Calculations on a neutral missing Zn atom (VZn) (site 2 of 2) in CuZn$_{2}$GaSe$_{4}$ (R3m, #160) (cell size N$_{atoms}$ = 32) with vdW-DF2 (remark: doubtful: the average over energy may be far from the value at the Fermi level itself, and can even change the other way) yield an average DOS within approximately ±0.4 eV of the Fermi level of 0.175 states/eV per atom.
Calculations on Ni on the Pd site (NiPd) in Sc$_{2}$RhPd (P4/mmm, #123) (substituted fraction x = 1/8) with HSE06 hybrid DFT yield an average DOS within approximately ±0.4 eV of the Fermi level of 0.428 states/eV per atom.
Calculations on Ni on the Zn site (NiZn) (site 1 of 3) in Sr$_{2}$Ag$_{3}$Zn$_{4}$Sn (C222, #21) (substituted fraction x = 1/12) with HSE06 hybrid DFT yield an average DOS within approximately ±0.4 eV of the Fermi level of 0.369 states/eV per atom.
Calculations on a neutral Au-on-Zr antisite defect (AuZr) (13-fold site) in Zr$_{6}$AuSn$_{2}$ (P31m, #157) (cell size N$_{atoms}$ = 27) with r2SCAN+D3(BJ)+SOC yield an average DOS within approximately ±0.4 eV of the Fermi level of 0.873 states/eV per atom.
With r2SCAN meta-GGA, we obtain for LaRh$_{6}$Se$_{8}$ (R-3, #148) an average DOS within approximately ±0.4 eV of the Fermi level of 0.424 states/eV per atom.
With DFT-LDA, we obtain for Mo$_{2}$NbSnS$_{8}$ (Amm2, #38) an average DOS within approximately ±0.4 eV of the Fermi level of 0.470 states/eV per atom.
In the lab, HfB2 (P6/mmm) shows a shear modulus of 236 GPa (hexagonal, average shear modulus) and a Young's modulus of 500 GPa (298 K). With HSE06 hybrid DFT, we obtain for hexagonal HfB$_{2}$ an average DOS within approximately ±0.4 eV of the Fermi level of 0.087 states/eV per atom, a shear modulus (VRH average) of 261.5 GPa, an aggregate Young's modulus Y (VRH) of 588.3 GPa, a c$_{11}$ of 634.4 GPa, a c$_{12}$ of 67.02 GPa and a c$_{13}$ of 119.1 GPa.
With HISS, we obtain for Sn on the Ge site (SnGe) (4-fold site) in GeS (Amm2, #38) (substituted fraction x = 1/12) an average DOS within approximately ±0.4 eV of the Fermi level of 0.029 states/eV per atom.
With DFT (PBEsol), we obtain for ordered YTiSi$_{0.25}$Ge$_{0.75}$ (I4mm, #107) an average DOS within approximately ±0.4 eV of the Fermi level of 1.069 states/eV per atom, a shear modulus (VRH average) of 49.69 GPa, an aggregate Young's modulus Y (VRH) of 126.9 GPa, a maximum zone-centre phonon frequency ω$_{max}$ of the modelled cell of 300.1 1/cm, a mixing energy relative to YTiGe and YTiSi in the P4/nmm structure of -0.189 meV per atom and a Poisson's ratio (Voigt–Reuss–Hill average) of 0.277.
With HSE12+SOC, we obtain for Ti6HfNb2In3 (Cmmm) an average DOS within approximately ±0.4 eV of the Fermi level of 0.607 states/eV per atom.
With r2SCAN+rVV10, we obtain for Ga substituting for Co (site 1 of 5) in Fe3Co5 (P4mm) (1 in 20) an average DOS within approximately ±0.4 eV of the Fermi level of 0.673 states/eV per atom, a spin polarization around the Fermi energy of -59.94 %, a net spin magnetization integrated over the cell of 69.66 Bohr magnetons and a highest spin moment of any atom of 3.037 Bohr magnetons.
Calculations on AgIrRh$_{4}$Ni$_{2}$Al$_{8}$ (Imm2, #44) with vdW-DF-cx yield an average DOS within approximately ±0.4 eV of the Fermi level of 0.434 states/eV per atom.
Calculations on GaB3N2P2 (Cm) with BEEF-vdW yield an average DOS within approximately ±0.4 eV of the Fermi level of 0.109 states/eV per atom.
With DFT (PBEsol), we obtain for Ba$_{2}$SrP$_{2}$O$_{6}$ (C2/m, #12) an average DOS within approximately ±0.4 eV of the Fermi level of 0.186 states/eV per atom.
Calculations on V$_{4}$AgAuS$_{8}$ (Cm, #8) (under 1.5 GPa pressure) with DFT (PBEsol) yield an average DOS within approximately ±0.4 eV of the Fermi level of 0.579 states/eV per atom.
With DFT (PBEsol), we obtain for As substituting for Co in hcp Co (P63/mmc) (1 in 36) an average DOS within approximately ±0.4 eV of the Fermi level of 0.991 states/eV per atom, a spin polarization around the Fermi energy of -42.84 % and a highest spin moment of any atom of 1.673 Bohr magnetons.
With r2SCAN+SOC, we obtain for N on the S site (NS) in Pd$_{3}$Sn$_{2}$S$_{2}$ (I2$_{1}$3, #199) (substituted fraction x = 1/8) an average DOS within approximately ±0.4 eV of the Fermi level of 0.323 states/eV per atom.
With r2SCAN meta-GGA, we obtain for Hf on the Nb site (HfNb) (next to 1 C and 5 N) in Ti$_{5}$Nb$_{3}$C$_{2}$N$_{6}$ (Pm, #6) (substituted fraction x = 1/6) an average DOS within approximately ±0.4 eV of the Fermi level of 0.379 states/eV per atom.
Calculations on GeGa4STe6 (P-3m1) with r2SCAN+rVV10 yield an average DOS within approximately ±0.4 eV of the Fermi level of 0.355 states/eV per atom.
With LDA (VWN), we obtain for Y6Si3Te2S (C2/m) an average DOS within approximately ±0.4 eV of the Fermi level of 0.326 states/eV per atom.
With r2SCAN meta-GGA, we obtain for Ir$_{2}$Pd$_{2}$CoNi$_{3}$Si$_{4}$ (Fmm2, #42) ([010], [100] shear strain component = +1.5%) an average DOS within approximately ±0.4 eV of the Fermi level of 0.486 states/eV per atom, an elastic strain energy of 0.942 meV per atom and a shear component of the stress tensor of 1.637 GPa.
Calculations on GeSi$_{7}$C$_{7}$Sn (Cm, #8) with rMS-RPBEl yield an average DOS within approximately ±0.4 eV of the Fermi level of 0.073 states/eV per atom.
Calculations on Mn on the Nb site (MnNb) in NbO (Pm-3m, #221) (substituted fraction x = 1/12) with HSE06 hybrid DFT yield an average DOS within approximately ±0.4 eV of the Fermi level of 0.240 states/eV per atom, a spin polarization around the Fermi energy of 12.16 %, a net spin magnetization integrated over the cell of 3.671 Bohr magnetons and a highest spin moment of any atom of 3.983 Bohr magnetons.
Calculations on CNb$_{2}$ (P-3m1, #164) with optB86b-vdW yield an average DOS within approximately ±0.4 eV of the Fermi level of 0.523 states/eV per atom.
Calculations on Ga on the Cd site (GaCd) in ordered CdSn$_{0.5}$Si$_{0.5}$As$_{2}$ (I-42m, #121) (substituted fraction x = 1/8) with HSE12s yield an average DOS within approximately ±0.4 eV of the Fermi level of 0.126 states/eV per atom.
Calculations on Mg$_{12}$Sc (I4/mmm, #139) with HSEsol yield an average DOS within approximately ±0.4 eV of the Fermi level of 0.392 states/eV per atom.
Calculations on Co on the Pt site (CoPt) in damiaoite (PtIn$_{2}$) (substituted fraction x = 1/8) with optB88-vdW yield an average DOS within approximately ±0.4 eV of the Fermi level of 0.452 states/eV per atom.
With DFT-LDA, we obtain for Co$_{5}$Al (P-62m, #189) an average DOS within approximately ±0.4 eV of the Fermi level of 1.273 states/eV per atom, a spin polarization around the Fermi energy of -51.73 % and a highest spin moment of any atom of 1.353 Bohr magnetons.
Calculations on LaSi$_{3}$Ge$_{2}$ (Imm2, #44) with SOGGA11 yield an average DOS within approximately ±0.4 eV of the Fermi level of 0.434 states/eV per atom.
Calculations on Sn5Ge4C3 (P3m1) with DFT-LDA yield an average DOS within approximately ±0.4 eV of the Fermi level of 0.389 states/eV per atom.
With r2SCAN meta-GGA, we obtain for ordered Y$_{3}$Ag$_{2}$Al$_{0.5}$Ga$_{0.5}$ (C2/m, #12) (biaxially strained by +2.4% in the (010) plane, cell otherwise fixed) an average DOS within approximately ±0.4 eV of the Fermi level of 0.747 states/eV per atom, an elastic strain energy of 13.05 meV per atom and a mean biaxial stress (tension positive) of 3.409 GPa.
Calculations on a neutral Mo vacancy (site 2 of 2) in TaWMo2N4 (C2) (24-atom cell) with r2SCAN meta-GGA yield an average DOS within approximately ±0.4 eV of the Fermi level of 0.301 states/eV per atom.